First-principles data

tetragonal Au<sub>4</sub>Cd<sub>2</sub>La in I4/mmm, #139
functional: DFT-r2SCAN
interband part of Im ε(ω) at a photon energy of 0.5 eV: 58
interband part of Im ε(ω) at a photon energy of 0.75 eV: 38
interband part of Im ε(ω) at a photon energy of 1 eV: 26
interband part of Im ε(ω) at a photon energy of 1.25 eV: 24
interband part of Im ε(ω) at a photon energy of 1.5 eV: 25
interband part of Im ε(ω) at a photon energy of 2 eV: 22

Y4Pt3Sn in Pmm2
functional: DFT-r2SCAN
interband part of Im ε(ω) at a photon energy of 0.5 eV: 42
interband part of Im ε(ω) at a photon energy of 0.75 eV: 23
interband part of Im ε(ω) at a photon energy of 1 eV: 29
interband part of Im ε(ω) at a photon energy of 1.25 eV: 24
interband part of Im ε(ω) at a photon energy of 1.5 eV: 21
interband part of Im ε(ω) at a photon energy of 2 eV: 13

orthorhombic Rh<sub>4</sub>Sb<sub>3</sub>Sr<sub>2</sub> in Cmce, #64
functional: DFT-r2SCAN
interband part of Im ε(ω) at a photon energy of 3 eV: 8.5
interband part of Im ε(ω) at a photon energy of 5 eV: 7.6

V2NiGa in Immm
functional: DFT-r2SCAN
interband part of Im ε(ω) at a photon energy of 3 eV: 20
interband part of Im ε(ω) at a photon energy of 5 eV: 11

hexagonal C<sub>2</sub>Hf<sub>4</sub>SnTe in P-6m2, #187
functional: DFT-r2SCAN
interband part of Im ε(ω) at a photon energy of 3 eV: 12
interband part of Im ε(ω) at a photon energy of 5 eV: 11

cubic AlCY<sub>3</sub> in Pm-3m, #221
functional: DFT-r2SCAN
interband part of Im ε(ω) at a photon energy of 0.5 eV: 26
interband part of Im ε(ω) at a photon energy of 0.75 eV: 19
interband part of Im ε(ω) at a photon energy of 1 eV: 16
interband part of Im ε(ω) at a photon energy of 1.25 eV: 15
interband part of Im ε(ω) at a photon energy of 1.5 eV: 13
interband part of Im ε(ω) at a photon energy of 2 eV: 15

cubic P<sub>6</sub>Pd<sub>21</sub>Sn<sub>2</sub> in Fm-3m, #225
functional: DFT-r2SCAN
interband part of Im ε(ω) at a photon energy of 3 eV: 11
interband part of Im ε(ω) at a photon energy of 5 eV: 7.8

tetragonal Sc<sub>2</sub>SnZn<sub>2</sub> in P4/mbm, #127
functional: DFT-r2SCAN
interband part of Im ε(ω) at a photon energy of 3 eV: 13
interband part of Im ε(ω) at a photon energy of 5 eV: 10

tetragonal Ir<sub>5</sub>PZr in P4/mmm, #123
functional: DFT-r2SCAN
interband part of Im ε(ω) at a photon energy of 3 eV: 24
interband part of Im ε(ω) at a photon energy of 5 eV: 13

tetragonal Al<sub>3</sub>Ga<sub>4</sub>La<sub>2</sub>Pd in P-4m2, #115
functional: DFT-r2SCAN
interband part of Im ε(ω) at a photon energy of 0.5 eV: 82
interband part of Im ε(ω) at a photon energy of 0.75 eV: 55
interband part of Im ε(ω) at a photon energy of 1 eV: 40
interband part of Im ε(ω) at a photon energy of 1.25 eV: 36
interband part of Im ε(ω) at a photon energy of 1.5 eV: 34
interband part of Im ε(ω) at a photon energy of 2 eV: 29

orthorhombic PdPt in Pmmn, #59
functional: DFT-r2SCAN
interband part of Im ε(ω) at a photon energy of 3 eV: 12
interband part of Im ε(ω) at a photon energy of 5 eV: 4.4

orthorhombic AuHfZn<sub>2</sub> in Cmcm, #63
functional: DFT-r2SCAN
interband part of Im ε(ω) at a photon energy of 3 eV: 15
interband part of Im ε(ω) at a photon energy of 5 eV: 8.8

BaSr2Mg2Ga2 in R-3m
functional: DFT-r2SCAN
interband part of Im ε(ω) at a photon energy of 3 eV: 8.6
interband part of Im ε(ω) at a photon energy of 5 eV: 3.9

Sc6MoAs2 in P-62m
functional: DFT-r2SCAN
interband part of Im ε(ω) at a photon energy of 3 eV: 13
interband part of Im ε(ω) at a photon energy of 5 eV: 8.9

tetragonal BaLaN<sub>2</sub>Rh<sub>2</sub> in P-4m2, #115
functional: DFT-r2SCAN
interband part of Im ε(ω) at a photon energy of 3 eV: 7.2
interband part of Im ε(ω) at a photon energy of 5 eV: 5.2

Mo2TeSe3 in Pm
functional: r2SCAN+rVV10
interband part of Im ε(ω) at a photon energy of 3 eV: 12
interband part of Im ε(ω) at a photon energy of 5 eV: 11

Mg2HfNbN4 in P2/m
functional: DFT-r2SCAN
interband part of Im ε(ω) at a photon energy of 3 eV: 7.7
interband part of Im ε(ω) at a photon energy of 5 eV: 3.5

hexagonal PTi in P6<sub>3</sub>/mmc, #194
functional: DFT-r2SCAN
interband part of Im ε(ω) at a photon energy of 0.5 eV: 30
interband part of Im ε(ω) at a photon energy of 0.75 eV: 28
interband part of Im ε(ω) at a photon energy of 1 eV: 28
interband part of Im ε(ω) at a photon energy of 1.25 eV: 24
interband part of Im ε(ω) at a photon energy of 1.5 eV: 16
interband part of Im ε(ω) at a photon energy of 2 eV: 14

orthorhombic AgGa<sub>4</sub>PtY<sub>2</sub> in Amm2, #38
functional: DFT-r2SCAN
interband part of Im ε(ω) at a photon energy of 3 eV: 15
interband part of Im ε(ω) at a photon energy of 5 eV: 9.2

tetragonal B<sub>2</sub>CNi<sub>2</sub>Y in I4/mmm, #139
functional: DFT-r2SCAN
interband part of Im ε(ω) at a photon energy of 0.5 eV: 17
interband part of Im ε(ω) at a photon energy of 0.75 eV: 24
interband part of Im ε(ω) at a photon energy of 1 eV: 20
interband part of Im ε(ω) at a photon energy of 1.25 eV: 17
interband part of Im ε(ω) at a photon energy of 1.5 eV: 17
interband part of Im ε(ω) at a photon energy of 2 eV: 18

Sr2MgIn in P4/mmm
functional: DFT-r2SCAN
interband part of Im ε(ω) at a photon energy of 0.5 eV: 106
interband part of Im ε(ω) at a photon energy of 0.75 eV: 42
interband part of Im ε(ω) at a photon energy of 1 eV: 16
interband part of Im ε(ω) at a photon energy of 1.25 eV: 12
interband part of Im ε(ω) at a photon energy of 1.5 eV: 14
interband part of Im ε(ω) at a photon energy of 2 eV: 16

cubic BiPtSe in P2<sub>1</sub>3, #198
functional: DFT-r2SCAN
interband part of Im ε(ω) at a photon energy of 3 eV: 17
interband part of Im ε(ω) at a photon energy of 5 eV: 8.7

tetragonal Fe<sub>4</sub>Si<sub>7</sub>Zr<sub>4</sub> in I4/mmm, #139
functional: DFT-r2SCAN
interband part of Im ε(ω) at a photon energy of 0.5 eV: 64
interband part of Im ε(ω) at a photon energy of 0.75 eV: 42
interband part of Im ε(ω) at a photon energy of 1 eV: 35
interband part of Im ε(ω) at a photon energy of 1.25 eV: 26
interband part of Im ε(ω) at a photon energy of 1.5 eV: 25
interband part of Im ε(ω) at a photon energy of 2 eV: 20

monoclinic Ca<sub>3</sub>Ga<sub>3</sub>Ru in C2/m, #12
functional: DFT-r2SCAN
interband part of Im ε(ω) at a photon energy of 0.5 eV: 57
interband part of Im ε(ω) at a photon energy of 0.75 eV: 35
interband part of Im ε(ω) at a photon energy of 1 eV: 25
interband part of Im ε(ω) at a photon energy of 1.25 eV: 21
interband part of Im ε(ω) at a photon energy of 1.5 eV: 18
interband part of Im ε(ω) at a photon energy of 2 eV: 15